DFT results

Task: estimate the DFT (r2SCAN) result for Y4GeSiC (Cmcm, #63).
Answer: 400–700 nm absorption cross section per volume of a sphere in water in the small-particle limit 16 μm²/μm³ and 700–1350 nm absorption cross section per volume of a sphere in water in the small-particle limit 5.0 μm²/μm³

Q: What does r²SCAN+U give for Mn2BiSrO6 (Cm, #8)?
A: The spontaneous magnetization is 0.70 T and the spin polarisation at the Fermi level is 100 %.

Task: estimate the DFT (r2SCAN) result for Pd7SnBi2P2 (I4/mmm).
Answer: number of electrons in occupied 4d states per Pd atom 9.2, barycentre of the filled part of the Pd 4d band referenced to the Fermi energy -3.55 eV, number of electrons in occupied 5s states per Sn atom 1.4, barycentre of the filled part of the Sn 5s band referenced to the Fermi energy -7.89 eV, number of electrons in occupied 5p states per Sn atom 2.6 and barycentre of the filled part of the Sn 5p band referenced to the Fermi energy -4.31 eV

Q: What does DFT (r2SCAN) give for Sn2PdIrSr (P4/nmm, #129)?
A: The ΔE_f is -0.6 eV per atom.

Task: estimate the DFT (r2SCAN) result for Hf3Si (P42/n).
Answer: volumetric mass density 11.82 g/cm³, formation energy ΔE_cp relative to the most competing phases 39 meV atom⁻¹, cohesive energy 6.49 eV per atom and total density of states (TDOS) at E_F 0.78 per eV per atom

Q: What does r²SCAN+U+rVV10 give for MoBr2F (C2/c, #15)?
A: The calculated band-gap energy is 1.6 eV.

Task: estimate the r²SCAN+rVV10 result for P-3m1 SnS2(0001) on F-43m BN(110).
Answer: ideal work of separation 0.281 J/m², shortest nearest-neighbor distance across the interface 3.33 Å and interface dipole potential step ΔV 0.0469 eV

Q: What does MACE-MPA-0 (machine-learned potential) give for Ru2LaAsSi (I4mm, #107)?
A: The volume is 18 Å³ per atom.